First-principles data

HfTa3Ga2 (Fmm2) by Ziman's formula (on r2SCAN's electron-phonon coupling, with PBEsol's spin-orbit correction) => temperature coefficient of the phonon-limited resistivity at 300 K 0.351 % per K